First-principles data

When Mg3CdO4 (P3m1) (on the lattice of Mg3ZnO4) is calculated with HSE06, the calculated direct band gap is 2.624 eV. When Cs2SrZnI2Br4 (I4/mmm, tetragonal) is calculated with PBEsol, the calculated direct band gap is 2.453 eV. We ran HSE06 on zinc hexafluorotitanate (Fm-3m, cubic) and found that its calculated direct band gap is 6.865 eV. We ran HSE06 on ordered ZnS0.5Se0.5 (P-4m2, tetragonal) (biaxially strained by +2.4% in the (001) plane) and found that its calculated direct band gap is 2.692 eV. We ran PBEsol on a (11-20)-oriented In5N2PAs2 surface (R3m, rhombohedral) (7.9 Å thick layer) and found that its calculated direct band gap is 0.562 eV. We ran HSE06 on Pb5Sn2S7 (C2/m, monoclinic) (under 2 GPa pressure) and found that its calculated direct band gap is 0.293 eV and its median optical excitation energy is 2.977 eV. When GeSi2 (C2/m) is calculated with LDA, the calculated direct band gap is 0.980 eV. We ran PBEsol on InAl2P3 (Pmn21) and found that its calculated direct band gap is 1.104 eV.